At the HSE06 level, Ag4ScGaB2S8 (C2) shows a theoretical density of 4.390 g/cm³, an average nearest-neighbour interatomic distance of 2.140 Å, a cell parameter a of 7.892 Å, a b of 9.989 Å, a c lattice constant of 7.909 Å and an interaxial angle β in the conventional cell of 90.31 degrees.